monoclinic Y<sub>6</sub>C<sub>3</sub>Se<sub>2</sub> (C2/m), neutral Se vacancy defect (Vac<sub>Se</sub>), 33-atom simulation cell by r2SCAN meta-GGA -> mean outward relaxation of the nearest neighbours around the defect -0.004 Å, displacement d<sub>max</sub> of the most displaced host atom 0.055 Å
monoclinic GeSi<sub>5</sub>C<sub>5</sub>Sn (P2), neutral Si vacancy defect (Vac<sub>Si</sub>) (site 2 of 3), 24-atom simulation cell by r2SCAN meta-GGA -> mean outward relaxation of the nearest neighbours around the defect -0.408 Å, displacement d<sub>max</sub> of the most displaced host atom 1.835 Å
tetragonal La<sub>2</sub>Rh<sub>4</sub>InSn<sub>3</sub> (P-4m2), neutral In antisite on the Sn site (In<sub>Sn</sub>) (4-fold site), 30-atom simulation cell by r2SCAN meta-GGA -> mean outward relaxation of the nearest neighbours around the defect 0.033 Å, displacement d<sub>max</sub> of the most displaced host atom 0.042 Å
Mg2CrMn3S8 (R-3m), neutral Mn vacancy, 28-atom cell by DFT (PBEsol) -> mean outward relaxation of the nearest neighbours around the defect 0.064 Å, displacement d<sub>max</sub> of the most displaced host atom 0.189 Å